DFT results

formula	symmetry	method	onset of opposite-spin states below the top of the valence band [eV]	CBM offset between the two spin channels [eV]
cobalt orthosilicate (Co2SiO4)	No. 227	r2SCAN+U	0.12	0.94
CsBaCrO4	P21/m	r2SCAN+U	2.46	0.78
MgP3O9	No. 9	r2SCAN meta-GGA	0.11	6.12